We ran MACE-MPA-0 (machine-learned potential) on alpha-quartz SiO2 (P3221) and found that its unit-cell volume is 120.3 Å³, its number of atoms in the cell is 9 and its volume per atom is 13.37 Å³. When zirconium telluride (Zr2Te3) (R-3) is calculated with r²SCAN+rVV10, the unit-cell volume (hexagonal axes) is 850.5 Å³ and the number of atoms in the cell is 30. When scheelite-type strontium molybdate is calculated with r²SCAN+SOC, the unit-cell volume is 350.9 Å³ and the number of formula units Z is 4. When NaOsO3 (P-1) is calculated with DFT-r2SCAN, the unit-cell volume (10 atoms) is 119.9 Å³. We ran DFT-r2SCAN on Ga4InP2As3 (I-4m2) and found that its unit-cell volume is 456.0 Å³ and its number of formula units Z is 2. When intermetallic Ni2Cu (C2/c) is calculated with EAM (force field), the unit-cell volume (12 atoms) is 137.1 Å³ and the volume per atom is 11.43 Å³. When AlBP2 (Pmm2) is calculated with rev-vdW-DF2, the unit-cell volume (8 atoms) is 153.0 Å³ and the volume per atom is 19.12 Å³. We ran DFT-r2SCAN on RbO2 (rubidium superoxide) (Immm) and found that its unit-cell volume (6 atoms) is 117.7 Å³. We ran DFT-PBE on intermetallic Mo3Rh (Pm-3n) and found that its unit-cell volume (8 atoms) is 123.4 Å³. When ordered InP0.25Sb0.75 (R3m) is calculated with HSE12s, the unit-cell volume (hexagonal axes) is 780.8 Å³ and the number of atoms in the cell is 24. When iridium platinum aluminum arsenide (Ir2Pt2AlAs) (P4mm) is calculated with DFT-PBE, the unit-cell volume (6 atoms) is 95.68 Å³. We ran DFT-HSE06 on Ag2LuGaSe2Te2 (C2) and found that its unit-cell volume (16 atoms) is 486.9 Å³. We ran r²SCAN+rVV10 on PuK2Br4Cl2 (C2/m) and found that its unit-cell volume is 579.1 Å³, its number of formula units Z is 2 and its volume per atom is 32.17 Å³. When Mg2TaIn (P4/mmm) is calculated with DFT (LDA), the unit-cell volume is 73.75 Å³, the number of atoms in the cell is 4 and the volume per atom is 18.44 Å³. We ran DFT-PBEsol on PbSbAsO6 (P312) and found that its unit-cell volume (Z = 1) is 123.2 Å³. We ran MACE-MPA-0 (machine-learned potential) on InAlSb2 (Cm) and found that its unit-cell volume is 211.1 Å³ and its number of formula units Z is 2. When yttrium scandium aluminum nitride (YSc2Al2N5) (R3m) is calculated with DFT-PBE, the unit-cell volume (hexagonal axes) is 327.3 Å³, the number of formula units Z is 3 and the volume per atom is 10.91 Å³. When Ca3Al2O6 (tricalcium aluminate) (P1) is calculated with DFT-r2SCAN, the unit-cell volume is 164.6 Å³ and the number of atoms in the cell is 11. When intermetallic Au2Cu2SnIn (I4mm) is calculated with MACE-MPA-0 (machine-learned potential), the unit-cell volume (Z = 2) is 224.0 Å³. We ran optB88-vdW on Sn3S2Se (Immm) and found that its unit-cell volume is 320.6 Å³ and its number of formula units Z is 2. When mercury gallium selenide (HgGaSe2) (R-3m) is calculated with vdW-DF-C09, the unit-cell volume (hexagonal axes, Z = 3) is 262.1 Å³ and the volume per atom is 21.84 Å³. We ran PET-MAD-S 1.6+D3(BJ) (machine-learned potential) on Ga7P2As3Sb2 (Cm) and found that its unit-cell volume (28 atoms) is 651.1 Å³. When barium scandium aluminum oxide (BaScAlO4) (Imma) is calculated with DFT-PBEsol, the unit-cell volume (28 atoms) is 377.8 Å³ and the volume per atom is 13.49 Å³. We ran DFT-r2SCAN on calcium vanadium nitride (Ca3VN3) (Cmcm) and found that its unit-cell volume (28 atoms) is 442.4 Å³ and its volume per atom is 15.80 Å³.